DFT results

## WPb12NaS14 (space group R-3)
r²SCAN+rVV10 results
remark: the magnetic order is undecided
largest atomic magnetic moment: 1.74 μ_B
μ_0M_s: 0.05 T
FM stabilisation energy against the most favourable competing order: 2 meV per magnetic atom

## Pd4CoB (space group I4/m)
r2SCAN meta-GGA results
remark: the magnetic order is undecided
largest atomic magnetic moment: 1.78 μ_B
μ_0M_s: 0.28 T
modulus of the electron spin polarization P(EF): 21 %

## ZrNiMgO4 (space group P2/c)
r²SCAN+U results
largest atomic magnetic moment: 1.67 μ_B
μ_0M_s: 0.00 T
FM stabilisation energy against the most favourable competing order: -2 meV per magnetic atom

## Co3TeO5 (space group I4/mmm)
r²SCAN+U+rVV10 results
remark: the magnetic order is undecided
largest atomic magnetic moment: 2.60 μ_B
μ_0M_s: 0.00 T
modulus of the electron spin polarization P(EF): 0.00 %
FM stabilisation energy against the most favourable competing order: -21 meV per magnetic atom

## V2Sc2O7 (space group Fd-3m)
r2SCAN meta-GGA results
largest atomic magnetic moment: 0.80 μ_B
μ_0M_s: 0.21 T
FM stabilisation energy against the most favourable competing order: 8 meV per magnetic atom

## IrCeSi3 (space group I4mm)
r2SCAN meta-GGA results
largest atomic magnetic moment: 0.82 μ_B
μ_0M_s: 0.00 T
modulus of the electron spin polarization P(EF): 0.00 %
FM stabilisation energy against the most favourable competing order: -8 meV per magnetic atom

## Cu12Y4Ba8O25 (space group Pmmm)
r2SCAN meta-GGA results
largest atomic magnetic moment: 0.50 μ_B
μ_0M_s: 0.00 T
modulus of the electron spin polarization P(EF): 0.00 %
FM stabilisation energy against the most favourable competing order: -49 meV per magnetic atom
measured: YBa2Cu3O6.25 (alloy, P4/mmm): ordered moment = 0.45 μB (single crystal, for Cu, in the basal plane, plane Cu2 site, saturation value, neutron diffraction)

## beta-NiMn
r2SCAN meta-GGA results
largest atomic magnetic moment: 3.78 μ_B
μ_0M_s: 2.25 T
modulus of the electron spin polarization P(EF): 39 %
FM stabilisation energy against the most favourable competing order: 141 meV per magnetic atom